Simulation summary

We ran DFT-r2SCAN on TmRu3B2 (P6/mmm, #191) and found that its nearest-neighbour bond length d(Ru–B) is 2.18 angstrom and its Tm–Tm nearest-neighbor distance is 3.01 angstrom.
When Sn_{Sb} in YSbSe3 (P2_1/m, #11) (growth conditions most conducive to defect formation) is calculated with r²SCAN+rVV10 with HSE06 band edges, the formation energy with the Fermi level at midgap is 0.09 eV.
When SnGeO4 (Pmmm) (+4.5% uniaxial strain along [100]) is calculated with DFT (LDA), the volume is 10.6 Å³/atom.
We ran r²SCAN with HSE06 band edges on Mg on In's site in AgInW2O8 (P2/c) (in the growth that favours it most) (remark: further charges may be stable) and found that its defect formation energy at the valence band maximum (q = 0) is 1.33 eV and its defect formation energy at the valence band maximum (q = -1) is 2.00 eV.
When Nb2Co2Pd (P4/mbm, #127) is calculated with DFT-r2SCAN, the nearest-neighbour bond length d(Nb–Co) is 2.45 angstrom and the nearest-neighbour bond length d(Co–Pd) is 2.71 angstrom.
We ran DFT-r2SCAN on BaRh2Al3 (Cmcm, #63) and found that its elastic modulus c11 is 134 GPa, its elastic modulus c12 is 83.9 GPa, its elastic modulus c13 is 43.0 GPa, its elastic modulus c22 is 144 GPa, its elastic modulus c23 is 72.9 GPa and its elastic modulus c33 is 228 GPa.
When FeAsSe (P2_1, #4) is calculated with DFT-r2SCAN, the electron density-of-states effective mass is 4.8 m₀, the effective density of states for electrons at room temperature is 2.6e+20 per cm³, the energy separation to the next conduction band is 0.00 eV, the effective mass (holes) is 3.3 m₀, the m*_DOS,h is 4.1 m₀ and the 300 K effective density of valence-band states NV is 2.1e+20 per cm³.
We ran CCSD(T) embedded in RPA+ on diffusion of interstitial Cu in θ-Al2O3 (singly positive) (remark: In this method r2SCAN's two structures are level within 0.03 eV, so they probably aren't its own minimum and saddle, and its own barrier may be higher; this method missed its lab check) and found that its Em along [0 1 0] is 0.02 eV.
When YSc2Al6 (P6/mmm, #191) is calculated with DFT-r2SCAN, the ρλ along the worst axis is 23.6 ×10⁻¹⁶ Ω m².
We ran a dielectric-dependent hybrid + spin-orbit coupling on β-(AlxGa1−x)2O3 (x = 0.125)/β-AlxIn1−xGaO3 (x = 0.75) grown on β-Al0.25Ga1.75O3(001) (remark: this method failed a lab check: barrier for holes) and found that its VBO (β-Al0.25Ga1.75O3 relative to β-Al0.75In0.25GaO3) is 0.0486 eV.
When C7H7N13O7 (P-1, #2) is calculated with r²SCAN+rVV10, the energy above hull (E_hull) is 471 meV/atom, the cohesion energy is 4.61 eV per atom and the density ρ is 1.99 g/cm³.
When Ba3Ca(CN2)N2 (Pnma) is calculated with r²SCAN shifted to the HSE06 gap, the refractive index along the a axis at 589 nm is 2.54, the refractive index at 589 nm for light polarized along b is 2.40 and the refractive index along the c axis at 589 nm is 2.41.
When CdHfO3 (R-3, #148) (keeping the ZnHfO3 lattice) is calculated with DFT-r2SCAN (remark: doubtful), the direction-averaged hole mass mh (harmonic mean) is 1.322 m₀.
We ran DFT (LDA) on alpha-FeSi2 and found that its density of electronic states g(E) within roughly 0.2 eV on either side of the Fermi level is 0.394 states/eV per atom and its average Fermi velocity is 2.323 10⁵ m/s.
When KCaH3 (Pnma) is calculated with DFT-r2SCAN, the r²SCAN energy gap without spin-orbit interaction is 3.82 eV.
When ZrRhIrZn (F-43m, #216) is calculated with DFT-r2SCAN, the modulus of rigidity is 78.3 GPa, the elastic modulus is 208 GPa, the Poisson ratio is 0.33, the density ρ is 12.1 g/cm³, the incompressibility K is 205 GPa and the universal anisotropy index A^U is 0.46.